Simulation summary

compound	space group	functional	Drude plasma frequency calculated with r2SCAN [eV]	r2SCAN resistivity of a square wire of width 8 nm at 300 K [uOhm cm]	phonon-limited resistivity at 77 K from the Ziman formula (r2SCAN) [uOhm cm]	temperature coefficient of the phonon-limited resistivity at 300 K in r2SCAN [% per K]	electron mean free time in the Drude model at 300 K [fs]	resistivity ratio of the least conductive to the most conductive direction at the r2SCAN level
CaPd5	P6/mmm	r²SCAN	5.02	22.7	4.10	0.35	9.5	1.35